{"compound": "jadeite-type NaAlGe2O6", "space_group": "C2/c", "method": "PBE", "net moment per formula unit [μB]": 0.00}
{"compound": "Bi2FeAlO6 (bismuth iron aluminum oxide)", "space_group": "P21/c", "method": "r2SCAN+U", "total spin moment per formula unit [μB]": 0.00}